Cs3K3P2 (R-3m); GGA-PBEsol; unit cell volume (hexagonal axes) 1122 Å³; number of formula units Z 3; volume per atom 46.75 Å³
SrNb2O5 (P2_1); r2SCAN+rVV10; volume of the unit cell (32 atoms) 424.6 Å³; volume per atom 13.27 Å³